Computed values

## O45.45Hf18.18Si18.18N18.18 glass, substitutional C on the O site (C_O)
DFT-HSE06 results
remark: this method failed its lab check in oxides; a learned potential made the glass
standard deviation over sites of the transition level above valence band (+2/+1): 0.38 eV
standard deviation over sites of the transition level above valence band (+1/0): 0.26 eV
standard deviation over sites of the transition level above valence band (0/-1): 0.38 eV
standard deviation over sites of the transition level above valence band (-1/-2): 0.24 eV
standard deviation over sites of the transition level above valence band (+2/0): 0.28 eV
standard deviation over sites of the transition level above valence band (+1/-1): 0.23 eV

## Sc7Fe2Te2 (space group Imm2)
DFT-r2SCAN results
nearest neighbours (Sc–Fe): 2.63 Å
nearest neighbours (Sc–Te): 2.94 Å

## Ba8InGe2 (space group C2/m)
DFT-r2SCAN results
magnetic moment: 0.00 μB per atom

## Mg2C3 (space group Pnnm), Mg 2p XPS peak, reference: magnesium, in space group 194
DFT-r2SCAN results
binding energy from the valence band top: 49.68 eV
binding energy shift: 0.18 eV
initial state part of the shift: -1.22 eV
screening part of the shift: 1.41 eV

## Sc4ZrLi5 (space group P4/mmm)
WC results
density of states within about 0.2 eV of the Fermi level: 1.357 states/eV per atom

## AgIrBr4 (space group C2/m)
r2SCAN+rVV10 shifted to the HSE06 gap results
calculated onset above band gap: 0.64 eV
onset of direct absorption at 10 per μm: 2.76 eV
direct absorption at 589 nm: 0.00 per μm
efficiency of an ideal solar cell 0.5 μm thick by direct absorption: 8.5 %

## Ni5AuIn2 (space group I4/mmm)
HISS results
remark: doubtful
spin polarisation near the Fermi level: 1.00 %
shear modulus (Hill average): 48.01 GPa
Young's modulus (Hill average): 125.9 GPa
elastic constant C11: 155.5 GPa
elastic constant C12: 79.90 GPa
elastic constant C13: 93.15 GPa

## B3O2F5 (space group Cc)
DFT-HSE06 results
calculated band gap: 10.74 eV

## Pd2AuF6 (space group C2/m)
r2SCAN+rVV10 results
mean spins with what they induce (Au): 1 μB

## Mg3CuAu12 (space group P4/mmm)
DFT-r2SCAN results
field gradient Vzz (Cu): 0.23 ×10²¹ V/m²
field gradient's asymmetry (Cu): 0.00
quadrupole coupling size (Cu): 1.23 MHz
highest NQR line (Cu): 0.616 MHz

## Cs3Cu2HgCl9 (space group P-3m1)
r2SCAN+rVV10 results
states at Fermi level with spin-orbit coupling: 0.13 per eV per atom

## CaZnGe2O6 (space group C2/c), calculated at 300 K
DFT-r2SCAN results
median free path (heat carriers): 47 nm
median speed (heat carriers): 3.0 km/s
median lifetime (heat carriers): 15 ps

## BaSrZnN2 (space group I4mm)
DFT-r2SCAN results
bulk modulus: 64 GPa

## BaCdS2 (space group Pnma)
r2SCAN+rVV10 results
electron density of states mass: 0.34 m_e
effective density of conduction states at 300 K: 4.9e+18 per cm³
distance to the next conduction band: 0.24 eV
hole mass: 0.98 m_e
hole density of states mass: 1.9 m_e
effective density of valence states at 300 K: 6.8e+19 per cm³

## CdInPSe (space group R3m)
r2SCAN+rVV10 results
bulk modulus: 62 GPa

## Fe7Mn (space group Im-3m)
PBEsol+DMFT results
largest lasting moment of a d shell in the paramagnet: 2.973 μB
largest instantaneous moment of a d shell: 3.309 μB